DFT results

Task: estimate the r2SCAN+rVV10 result for Rb3U3SnSe8 in R-3m.
Answer: Rb 4p orbital occupancy per atom 6.0, occupied Rb 4p band center relative to the Fermi level -11.91 eV, U 6d orbital occupancy per atom 2.2, U 5f orbital occupancy per atom 3.0, occupied U 5f band center relative to the Fermi level -0.83 eV and Sn 5s orbital occupancy per atom 1.9

Task: estimate the r2SCAN+rVV10 result for tetragonal ordered SrSnAs0.5P0.5 in P4mm.
Answer: Sn 5s orbital occupancy per atom 1.5, occupied Sn 5s band center relative to the Fermi level -7.23 eV, Sn 5p orbital occupancy per atom 2.5, As 4s orbital occupancy per atom 1.7, occupied As 4s band center relative to the Fermi level -10.33 eV and As 4p orbital occupancy per atom 4.4

Task: estimate the r²SCAN result for tetragonal Fe4Zn3 in I4/mmm.
Answer: Fe 3d orbital occupancy per atom 6.8, occupied Fe 3d band center relative to the Fermi level -2.53 eV, Zn 3d orbital occupancy per atom 10 and occupied Zn 3d band center relative to the Fermi level -7.56 eV

Q: What does r2SCAN+rVV10 give for K6Au2ICl3 in C2/m?
A: The Cl 3p orbital occupancy per atom is 5.8 and the occupied Cl 3p band centre relative to the VBM is -2.28 eV.

Task: estimate the r2SCAN+rVV10 result for rhombohedral ordered ZnTe0.5Se0.5 in R3m.
Answer: Zn 3d orbital occupancy per atom 10, occupied Zn 3d band centre relative to the VBM -7.02 eV, Te 5s orbital occupancy per atom 1.9, occupied Te 5s band centre relative to the VBM -11.28 eV, Te 5p orbital occupancy per atom 5.1 and occupied Te 5p band centre relative to the VBM -2.54 eV

Task: estimate the r²SCAN result for orthorhombic Ba3Ga8Pt3 in Immm.
Answer: Ba 5p orbital occupancy per atom 5.9, occupied Ba 5p band center relative to the Fermi level -13.62 eV, Pt 5d orbital occupancy per atom 9.1, occupied Pt 5d band center relative to the Fermi level -3.30 eV, Ga 4s orbital occupancy per atom 1.2 and occupied Ga 4s band center relative to the Fermi level -6.33 eV

Q: What does r²SCAN give for Sc6PdBi2 in P-62m?
A: The Bi 6p orbital occupancy per atom is 4.0 and the occupied Bi 6p band center relative to the Fermi level is -3.36 eV.

Task: estimate the r²SCAN result for monoclinic O7Pd2V2 in C2/c.
Answer: Pd 4d orbital occupancy per atom 8.4, occupied Pd 4d band centre relative to the VBM -1.79 eV, V 3d orbital occupancy per atom 3.0, occupied V 3d band centre relative to the VBM -4.22 eV, O 2p orbital occupancy per atom 4.8 and occupied O 2p band centre relative to the VBM -3.80 eV

Q: What does r²SCAN give for La4Zn2Al in R-3m?
A: The La 5d orbital occupancy per atom is 2.5, the occupied La 5d band center relative to the Fermi level is -1.39 eV, the La 4f orbital occupancy per atom is 0.1, the occupied La 4f band center relative to the Fermi level is -0.89 eV, the Zn 3d orbital occupancy per atom is 9.9 and the occupied Zn 3d band center relative to the Fermi level is -7.19 eV.

Q: What does r2SCAN+rVV10 give for monoclinic C4H16Cl4CuN2O2 in C2/c?
A: The N 2p orbital occupancy per atom is 3.6, the occupied N 2p band centre relative to the VBM is -7.37 eV, the H 1s orbital occupancy per atom is 0.5, the occupied H 1s band centre relative to the VBM is -6.07 eV, the Cu 3d orbital occupancy per atom is 9.3 and the occupied Cu 3d band centre relative to the VBM is -1.79 eV.

Task: estimate the r²SCAN result for monoclinic InPd8Sb2 in C2/m.
Answer: Sb 5s orbital occupancy per atom 1.6, occupied Sb 5s band center relative to the Fermi level -10.09 eV, Sb 5p orbital occupancy per atom 3.1 and occupied Sb 5p band center relative to the Fermi level -4.43 eV

Task: estimate the r²SCAN result for orthorhombic F5KSe in Pnma.
Answer: K 3p orbital occupancy per atom 6.0, occupied K 3p band centre relative to the VBM -10.17 eV, Se 4p orbital occupancy per atom 1.7, occupied Se 4p band centre relative to the VBM -5.47 eV, F 2p orbital occupancy per atom 5.5 and occupied F 2p band centre relative to the VBM -2.82 eV